Simulation summary

We ran r2SCAN+rVV10 on P4/mmm FePd(001) on Amm2 BaTiO3(010) and found that its minimum interfacial distance is 1.98 Å and its interface dipole barrier is 0.83 eV.

When NaScB$_{14}$ [Imma, no. 74] is calculated with r2SCAN meta-GGA, the convex hull distance ΔE$_{hull}$ is 0.0 meV per atom, the E$_{coh}$ is 6.00 eV atom⁻¹ and the ρ is 2.78 g cm⁻³.

We ran r2SCAN meta-GGA on K$_{3}$Tm(PO$_{4}$)$_{2}$ [P2$_{1}$/m, no. 11] and found that its mean atomic volume is 14 Å³/atom.

We ran r2SCAN meta-GGA on monoclinic sodium hexafluoroscandate and found that its convex hull distance ΔE$_{hull}$ is 0.0 meV per atom, its E$_{coh}$ is 4.77 eV atom⁻¹ and its ρ is 2.94 g cm⁻³. Measurements on it find a density of 2.87 g/cm³ (β, X-ray density, X-ray diffraction).

When Sr$_{5}$As$_{2}$P$_{6}$ [C2/m, no. 12] is calculated with r2SCAN+rVV10, the ρ is 3.78 g cm⁻³, the decomposition energy ΔE$_{d}$ (compound minus competing phases) is 14 meV per atom and the E$_{coh}$ is 3.92 eV atom⁻¹.

We ran r2SCAN meta-GGA on La on Hf's site next to La on Hf's site in HfZrO4 [Pc] (an ordered alloy) (remark: the host may rearrange around La_Hf–La_Hf(0); La_Hf–La_Hf(-2) can rearrange into a lower defect; La_Hf–La_Hf can rearrange into a lower defect) and found that its trap level E$_{t}$ − E$_{v}$ (0/-2) is 0.32 eV.

When SrYAgCl$_{6}$ [P$\bar{3}$1c, no. 163] is calculated with r2SCAN+rVV10, the mean atomic volume is 28 Å³/atom.

We ran HSE06 hybrid DFT on langasite-type CNGS and found that its mean atomic volume is 12 Å³/atom.

When Co3CuNi4 [Cm] (-1.5% biaxial strain in the (001) plane) is calculated with r2SCAN meta-GGA, the a-axis lattice constant is 15.99 Å, the length of lattice vector b is 2.411 Å, the cell length c is 4.393 Å, the ρ is 9.378 g cm⁻³, the average nearest-neighbour interatomic distance is 2.404 Å and the shortest Co nearest-neighbour distance is 2.384 Å.

When MgGa$_{2}$Bi [P4/mmm, no. 123] is calculated with r2SCAN meta-GGA, the G is 6.5 GPa, the elastic modulus is 18.7 GPa, the lateral contraction ratio ν is 0.43, the ρ is 6.81 g cm⁻³, the K is 46.0 GPa and the universal anisotropy index (5G_V/G$_{R}$ + K$_{V}$/K$_{R}$ − 6) is 4.3.

We ran HSE06 + spin-orbit coupling on In$_{0.0625}$Al$_{0.25}$Ga$_{0.6875}$N/Ga$_{0.8125}$Al$_{0.1875}$N grown on GaN(0001) and found that its electron barrier from In0.0625Al0.25Ga0.6875N into Ga0.8125Al0.1875N is 0.0988 eV, its computed band gap of In$_{0.0625}$Al$_{0.25}$Ga$_{0.6875}$N is 3.47 eV and its computed band gap of Ga0.8125Al0.1875N is 3.57 eV.

When the RbLuSe$_{2}$(0001)/CuInSe$_{2}$(110) heterojunction, fit 2 is calculated with r2SCAN+rVV10 with HSE06 band edges, the hole barrier from RbLuSe$_{2}$ into CuInSe$_{2}$ is 1.12 eV and the electron barrier from CuInSe$_{2}$ into RbLuSe$_{2}$ is 3.03 eV.

When N on O's site in Ba6Sc2Al4O15 [P2/c] (site 2e at 0 0.72 0.25) is calculated with HSE06 hybrid DFT, the trap level E$_{t}$ − E$_{v}$ (0/-1) is 2.19 eV and the trap depth E$_{c}$ − E$_{t}$ (0/-1) is 3.19 eV.

We ran r2SCAN+U on LiTiO$_{2}$ [P$\bar{1}$, no. 2] and found that its elastic stiffness constant C$_{44}$ is 57.4 GPa, its elastic stiffness constant C$_{55}$ is 60.7 GPa, its elastic stiffness constant C$_{66}$ is 77.2 GPa, its elastic stiffness constant C$_{14}$ is -22.8 GPa, its elastic stiffness constant C$_{15}$ is -8.5 GPa and its elastic stiffness constant C$_{16}$ is 10.3 GPa.

We ran r2SCAN meta-GGA on LaCuTa$_{2}$O$_{7}$Cl [P4/mmm, no. 123] and found that its unsigned on-site spin magnetic moment (Cu, w/ SOC) is 0.60 μB.

When Cu$_{2}$As [P4/nmm, no. 129] is calculated with r2SCAN+rVV10, the width of the transparency window above the lowest plasmon is 0.00 eV, the energy width of the hyperbolic regime is 0.00 eV, the C* (CIE L*C*h) is 28, the lightness L* is 65, the colour coordinate a* is 19 and the yellowness (b*) is -21.

When ScInTe$_{2}$ [R$\bar{3}$m, no. 166] is calculated with HSE06 hybrid DFT, the minimum optical phonon frequency ω$_{min}$ at the Γ point (imaginary modes negative) is 48.71 cm^-1.

When TiRu3B2 [Pmc21] is calculated with r2SCAN meta-GGA, the mean atomic volume is 11 Å³/atom.

We ran HISS on a sheet of GaSe2 [P-1] (1 layer) and found that its average electron effective mass is 0.30 m_0.

When Y$_{2}$In$_{3}$Ge$_{3}$ [Pmmm, no. 47] is calculated with r2SCAN meta-GGA, the ratio of absorption cross-section to particle volume for a small sphere suspended in water at wavelengths of 400 to 700 nm is 12 μm²/μm³ and the ratio of absorption cross-section to particle volume for a small sphere suspended in water at wavelengths of 700 to 1350 nm is 3.1 μm²/μm³.

We ran r2SCAN meta-GGA on TaIr3 on SiGe(110) and found that its energy per unit interface area is 0.36 J/m2.

We ran r2SCAN meta-GGA on a (112) slab of Nb$_{2}$CoSi$_{2}$ [Immm, no. 71] (outermost layer Si, subsurface Nb) and found that its Co magnetic moment (topmost sites, within atomic spheres) is 1.31 μB.

We ran a dielectric-dependent hybrid + spin-orbit coupling on YScO$_{3}$/NaNbO$_{3}$ grown on NaNbO$_{3}$(001) (remark: this method failed a lab check: barrier for electrons) and found that its electron barrier from YScO$_{3}$ into NaNbO$_{3}$ is -3.496 eV.

When Sb$_{2}$SO$_{6}$ [C2/c, no. 15] is calculated with r2SCAN+D3(BJ) (remark: without LO-TO splitting), the top zone-centre optical mode is 1185 cm^-1.

When LiSc2TaO6 [R3] (+0.75% biaxial strain in the (0001) plane) is calculated with r2SCAN meta-GGA, the minimum optical phonon frequency ω$_{min}$ at the Γ point (imaginary modes negative) is 159.9 cm^-1.

We ran r2SCAN meta-GGA on SrWN$_{3}$ [P1, no. 1] and found that its NLO coefficient d$_{powder}$ is 52.3 pm/V, its maximum second-order NLO coefficient d for co-polarized fundamental and SH waves is 114 pm/V and its Miller's ratio is 0.217 pm/V.

We ran r2SCAN+rVV10 on NiS(10$\bar{1}$1) on top of Ge$_{2}$Sb$_{2}$Te$_{5}$(0001) and found that its minimum interfacial distance is 2.59 Å.

When Y$_{6}$CoPd$_{2}$ [P2$_{1}$/c, no. 14] is calculated with r2SCAN meta-GGA, the mean Bader charge on yttrium atoms is 1.20 e, the mean Bader charge on cobalt atoms is -2.30 e and the mean Bader charge on palladium atoms is -2.46 e.

When LiHfFeAs [F$\bar{4}$3m, no. 216] is calculated with r2SCAN+rVV10, the ΔH$_{f}$ is -0.3 eV atom⁻¹.

When Ta$_{6}$MoFe [I4/mmm, no. 139] is calculated with r2SCAN meta-GGA (remark: 55% if the elements aren't told apart), the fraction of the Wulff shape covered by the predominant {hkl} family is 40 %.

When O$_{\mathrm{i}}$ in a-ZrSiO$_{4}$ (site-averaged) is calculated with HSE06 hybrid DFT (remark: this method failed its lab check; a learned potential made the glass), the defect U_eff, charge state 0 is 1.44 eV and the defect U_eff, charge state -1 is -1.19 eV.

We ran HISS on B1 cadmium(II) oxide and found that its computed band-gap energy is 1.9 eV. When it is measured, the optical gap is 2.3 eV (undoped).